DFT results

r²SCAN+rVV10 run on C₁₄H₁₄Mn₂N₂O₁₆P₂ (P1̄, No. 2) finished: C11 = 60.4 GPa, C12 = 30.0 GPa, C13 = 36.6 GPa, C22 = 61.0 GPa, C23 = 19.7 GPa, C33 = 74.8 GPa
DFT (LDA) run on titanium aluminide (P6̄m2, No. 187) (remark: without LO-TO splitting) finished: top zone-centre optical mode = 347 cm^-1
DFT-r2SCAN run on MnCoRuGa (F-43m) finished: Mn 3d partial density of states at the Fermi level per eV per Mn atom = 0.39, Co 3d partial density of states at the Fermi level per eV per Co atom = 0.51, Ru 4d partial density of states at the Fermi level per eV per Ru atom = 0.58, Ga 4s partial density of states at the Fermi level per eV per Ga atom = 0.021, Ga 4p partial density of states at the Fermi level per eV per Ga atom = 0.13
r²SCAN+rVV10 run on BaO₇PbV₂ (Pc, No. 7) finished: magnetization M = 0.00 μ_B/atom
DFT-HSE06 run on B₄O₁₄SeSr₅ (P4/mnc, No. 128) finished: calculated Eg^dir = 4.31 eV
r²SCAN+rVV10 run on Pm-3m Ca3SnO(110) on F-43m CdS(110) finished: interface separation energy = 1.29 J m⁻², d_min (film–substrate) = 2.57 Å, interfacial dipole = -2.32 eV
DFT-HSE06 run on GeSiTe3 (R-3) finished: calculated band-gap energy = 2.27 eV
r²SCAN+U run on 6H-A Ba₃NiO₉Sb₂, for T = 300 K finished: lattice thermal conductivity κL = 2.5 W m-1 K-1, lattice thermal conductivity without isotope scattering = 2.5 W m-1 K-1, lattice thermal conductivity including grain-boundary scattering (100 nm grains) = 2.1 W m-1 K-1, thermal diffusivity of the lattice = 1.0 mm²/s, isochoric volumetric heat capacity = 2.37 MJ/(m³ K), Cv-weighted anharmonic phonon linewidth as % of frequency = 3.0
DFT-r2SCAN run on Ca₂PPd₂Pt₆ (Amm2, No. 38) finished: average QTAIM charge of Ca = 1.49 e, average QTAIM charge of Pd = -0.13 e, average QTAIM charge of Pt = -0.49 e, average QTAIM charge of P = 0.20 e
DFT-PBEsol run on GeRu₃Si₂Ta₃ (P6̄2m, No. 189) finished: stiffness matrix element C33 = 348.5 GPa, stiffness matrix element C44 = 118.0 GPa, ν (Hill average) = 0.312, polycrystalline P-wave velocity = 5.724 km s⁻¹, S-wave velocity of the polycrystalline material = 2.991 km s⁻¹, elastic-constant Debye temperature TD = 406.9 K
DFT-r2SCAN run on GeHfNi₂ (Cmcm, No. 63) finished: average imaginary part of the interband relative permittivity (800–2500 nm) = 24
DFT-PBEsol run on magnesium hexafluorozirconate (Fm3̄m, No. 225) finished: V/N = 15.9 Å³/atom
r²SCAN+rVV10 run on C12H22B12Cl12N4 (P-1) finished: density-of-states mass of conduction electrons = 1.1 m_0, Nc at 300 K = 2.7e+19 per cm³, energy of the next conduction band above the lowest one = 0.90 eV, effective mass of a hole (m*h) = 6.7 m_0, hole DOS effective mass = 5.8 m_0, effective density of states at the valence band edge at 300 K = 3.5e+20 per cm³
r²SCAN+rVV10 run on hexagonal Cd(101̄0) on B3 BeTe(110) (remark: this method failed a lab check: work of separation) finished: interface separation energy = 0.433 J m⁻²
r²SCAN+U run on CrNa₃O₆Yb₂ (C2/m, No. 12) finished: calculated Eg^dir = 0.81 eV
DFT-r2SCAN run on Mn3Pt5 (Cmmm) finished: number of 3d electrons per manganese atom in filled states = 5.5, Mn 3d-band center vs. EF (occupied states) = -3.11 eV, number of 5d electrons per platinum atom in filled states = 9.1, Pt 5d-band center vs. EF (occupied states) = -3.41 eV
MS-PBEl run on VWSe2Te2 (P3m1) finished: maximum local spin moment = 1.081 μ_B
DFT-r2SCAN run on C₂Ga₂Mo₃Ta (P3m1, No. 156) finished: (ρλ)_max (worst transport axis) = 28.4 ×10⁻¹⁶ Ω m²
DFT-HSE06 run on TaNiGa (F-43m) finished: calculated min. direct gap = 0.483 eV
rigid-ion Morse (force field) run on ilmenite NiTiO3 (R-3), -0.5% uniaxial strain along [0001] (remark: not the ground state) finished: lowest optical phonon frequency at Γ (imaginary shown as negative) = 164.6 cm^-1
DFT-r2SCAN run on GeLu₂O₅ (C2/c, No. 15) finished: root-mean-square displacement of Lu along one axis at 0 K = 0.030 Å, root-mean-square displacement of Ge along one axis at 0 K = 0.034 Å, root-mean-square displacement of O along one axis at 0 K = 0.058 Å
Boltzmann equation in r²SCAN run on IrO₆Sc₂ (P4₂/mnm, No. 136) (remark: without scattering by spins) finished: lattice thermal conductivity anisotropy ratio κ_max/κ_min at 300 K (BTE, r2SCAN) = 1.06, r2SCAN BTE phonon thermal conductivity κph in the direction of poorest heat conduction at 300 K = 13.27 W m-1 K-1, mean phonon thermal conductivity at 300 K calculated with the r2SCAN functional = 13.55 W m-1 K-1
r²SCAN+rVV10 run on Sb₄Sc₅Se (R3̄m, No. 166) finished: incompressibility = 75 GPa
r²SCAN+rVV10 run on Na₂SO₄·8H₂O (P1̄, No. 2) finished: C44 = 11.0 GPa, C55 = 13.9 GPa, C66 = 15.1 GPa, C14 = 0.6 GPa, C15 = 0.0 GPa, C16 = 0.3 GPa